First-principles data

Ba2SrBi6Ta6O27 (Immm)
functional: DFT (r2SCAN)
calculated electronic band gap E_g with SOC included: 2.22 eV

In7Ga (Fm-3m)
functional: DFT (r2SCAN)
remark: elastically unstable
calculated density: 7.18 g/cm³

Ca2Ga2Se2S3 (P-3m1)
functional: r2SCAN + SOC
valence-band spin-splitting energy: 0.00 meV
k-linear spin-splitting coefficient of the valence band: 0.00 eV Å
spin splitting of the conduction band: 0.00 meV
conduction-band spin-splitting constant α: 0.00 eV Å

C13H12ClN3O3S (P-1)
functional: r2SCAN+rVV10 shifted to the HSE06 gap
index of refraction at 589 nm along a principal axis tilted 60° from b: 1.75
589 nm refractive index along an indicatrix axis inclined at 30° to a: 1.83
index of refraction at 589 nm along a principal axis tilted 41° from b: 1.96

Ga substituting for Si at the PtSi(110)/Si(111) interface, 0.65×10¹⁴ atoms/cm²
functional: DFT (r2SCAN)
remark: an idealized interface; this method failed its lab check
energy of segregation from the silicon interior to the interface: -1.15 eV
energy of segregation to the interface from within PtSi: -0.12 eV
change in the conduction-band Schottky barrier with dopant segregation (doped − undoped): 0.04 eV

non-crystalline Se0.6Ge0.23Ga0.17
functional: r2SCAN+rVV10
remark: a learned potential made the glass
electronic contribution to the dielectric constant: 7.39
static relative permittivity: 12.9

TiMoCrMn (F-43m)
functional: DFT (r2SCAN)
volume: 13.4 Å3/atom

Sb2(HPO3)3 (P-1)
functional: DFT (r2SCAN)
C45: -2.1 GPa
C46: 2.8 GPa
C56: -0.8 GPa

SrCa2Te3 (Immm)
functional: r2SCAN + SOC
undoped thermopower at 900 K with ∇T along a: -258 μV K⁻¹
intrinsic Seebeck coefficient along the b axis at 900 K: -240 μV K⁻¹
intrinsic c-axis thermopower at 900 K: -223 μV K⁻¹

Cs3PmSb2O6 (P-3m1)
functional: DFT (r2SCAN)
m_e*: 1.60 mₑ

Ti2Rh3Cu (P-3m1), neutral Cu vacancy defect, 36-atom cell, μ_i = μ_i(pure element)
functional: DFT (r2SCAN)
formation enthalpy: 1.21 eV

K2PaF7 (C2/c)
functional: DFT (r2SCAN)
number of 3p electrons per potassium atom in filled states: 6.0
K 3p-band center vs. VBM (occupied states): -9.16 eV
number of 6d electrons per protactinium atom in filled states: 1.3
Pa 6d-band center vs. VBM (occupied states): -2.73 eV
number of 5f electrons per protactinium atom in filled states: 1.3
Pa 5f-band center vs. VBM (occupied states): -1.66 eV

fluorite NpO2
functional: DFT (r2SCAN)
remark: has imaginary modes
lowest phonon frequency ω_min (imaginary shown as negative): -277 cm⁻¹
highest phonon frequency ω_max: 583 cm⁻¹
maximum ω_LO(Γ): 553 cm⁻¹
expt.: zone-centre LO phonon 568 cm⁻¹ (1LO Raman band, Raman spectroscopy)

Pd3Ga (P63/mmc), on the lattice of Pd3Al
functional: r2SCAN+rVV10
density of states N(E) averaged over approximately E_F ± 0.2 eV: 0.784 states/eV per atom

Mg4SSe3 (Pm-3m), under 3 GPa
functional: DFT (r2SCAN)
calculated band gap E_g: 2.65 eV

AgPb2TeO6 (R3)
functional: DFT (r2SCAN)
number of 5s electrons per tellurium atom in filled states: 0.8
E_F-referenced center of mass of the occupied Te 5s partial DOS: -10.11 eV
number of 5p electrons per tellurium atom in filled states: 1.3
E_F-referenced center of mass of the occupied Te 5p partial DOS: -5.89 eV
number of 2p electrons per oxygen atom in filled states: 5.0
E_F-referenced center of mass of the occupied O 2p partial DOS: -3.11 eV

Sr2Cu2CoO2S2(001) surface (I4/mmm), top layer half a layer of Cu, then S
functional: DFT (r2SCAN)
μ_loc (topmost Co atoms): 2.36 Bohr magnetons

ScPd9Ga2 (P4/mmm)
functional: DFT (r2SCAN)
compression modulus: 170 GPa

orthorhombic LaYO3 (Pnma), mobile electrons
functional: r2SCAN + SOC
S (900 K, doping 1e+18 cm⁻³): -829 μV K⁻¹
S (900 K, doping 1e+19 cm⁻³): -631 μV K⁻¹
S (900 K, doping 1e+20 cm⁻³): -433 μV K⁻¹
S (900 K, doping 1e+21 cm⁻³): -239 μV K⁻¹

Cs2PdH2 (I4/mmm)
functional: sX-LDA
volume: 24.6 Å3/atom

La3MnFeS7 (P63)
functional: r2SCAN shifted to the HSE06 gap
calculated excess of the optical onset over the energy gap: 0.04 eV
direct-transition absorption onset at α = 10 × 10⁴ cm⁻¹: 2.75 eV
direct optical absorption coefficient α at λ = 589 nm: 0.00 per μm
maximum theoretical PV efficiency for a 0.5-micrometer-thick absorber (direct absorption only): 14.7 %

Rb2TlGaBr4 (P2/m)
functional: r2SCAN+rVV10
calculated minimum direct band gap: 3.34 eV
calculated electronic band gap E_g with SOC included: 3.16 eV

BaSrCaF6 (Imm2)
functional: DFT (r2SCAN)
calculated density: 4.267 g/cm³
avg. NN distance r_NN: 2.438 Å
unit-cell parameter a: 4.118 Å
cell parameter along the b axis: 5.858 Å
unit cell dimension c: 12.23 Å
mean bond length at the Ba site for 8-fold coordination: 2.624 Å

Y2Zn3Ga4Al (P-4m2)
functional: DFT (r2SCAN)
unscreened Drude plasma frequency ħω_p: 4.41 eV
minimum unscreened plasma energy over polarizations: 3.31 eV
energy of the lowest plasmon mode: 14.15 eV
opaque-surface solar absorptance α_sol: 40 %
luminous transmittance of a 10 nm thick film: 15 %
spectral width of the indefinite-permittivity range: 0.00 eV